First-principles data

- yttrium thorium platinum germanide YThPt2Ge4 [Immm]: r2SCAN net magnetic moment 0.00 μB per atom